Calculated properties

[r2SCAN+U] Rb3Ag2NiF9 (P-3m1, trigonal): spin polarization P at the Fermi energy = -100 %
[DFT-r2SCAN] LaZnTl (P63/mmc, hexagonal): spin polarization P at the Fermi energy = -2 %
[r2SCAN+U] CuMnPtO6 (C2/c): spin polarization P at the Fermi energy = -94 %